First-principles data

Formula	Symmetry	Functional	Remark	Total spin moment [μB/formula unit]
cubic MnIn<sub>12</sub> intermetallic	Im-3	HSE	other calculations of this phase find no net moment	4.21
trigonal Fe<sub>2</sub>Co<sub>3</sub>Al intermetallic	P-3m1	GGA-PBEsol	-	9.63